Computed values

compound  space group  theory  min. optical phonon freq. at Γ (imag. as negative) [cm⁻¹]
CdHgZnS3  Imm2, no. 44  Stillinger-Weber (force field)  66.50
LaBi2  Pnma, no. 62  PBEsol  39.24